r2SCAN meta-GGA run on As8 Cs1 Hf4 Te4 Zr6 (P2/m) finished: magnetic moment = 0.00 μB/formula unit
r2SCAN meta-GGA run on Ga1 O3 Pr1 (R-3c) (remark: 4f moments left out) finished: magnetic moment = 0.00 μB/formula unit
DFT-LDA run on S8 Sn1 V2 W1 (Pmm2) (remark: another spin order may be lower) finished: magnetic moment = 0.82 μB/formula unit
r2SCAN meta-GGA run on Fe1 Ti3 (Immm) finished: magnetic moment = 0.5 μB/formula unit
r2SCAN meta-GGA run on Ga3 O5 Rb1 (P212121) finished: magnetic moment = 0.00 μB/formula unit
HSE06+D3 run on Cl1 N1 O3 (P212121) finished: magnetic moment = 0.00 μB/formula unit
r2SCAN meta-GGA run on Cs2 Pb2 S3 (I213) finished: magnetic moment = 0.00 μB/formula unit
r2SCAN meta-GGA run on Li2Pt3Cd7 (P-3m1) finished: magnetic moment = 0.00 μB/formula unit
r2SCAN+rVV10 run on Al4 As2 S3 (Cmc21) finished: magnetic moment = 0.00 μB/formula unit
r2SCANh run on Mg3 O6 Te1 (R-3) finished: magnetic moment = 0.00 μB/formula unit
r2SCAN+rVV10 run on BeHfTe (P63/mmc) finished: magnetic moment = 0.00 μB/formula unit
r2SCAN meta-GGA run on Na1 O15 Sr8 Ta3 (P63/m) (remark: the magnetic order is undecided) finished: magnetic moment = 2.00 μB/formula unit
PBE0 run on Cu2 Ni1 O4 Si1 (P2/m) (remark: other calculations of this phase find no net moment) finished: magnetic moment = 2.0 μB/formula unit
r2SCAN+rVV10 run on K2 Pu1 S4 U1 (P2/m) finished: magnetic moment = 8.0 μB/formula unit
PBE+U run on F2 Mn4 O9 Ti2 (C2/m) (remark: another spin order may be lower) finished: magnetic moment = 16.00 μB/formula unit
r2SCAN meta-GGA run on Ti2Mn2IrPtAl2 (P-4m2) finished: magnetic moment = 0.00 μB/formula unit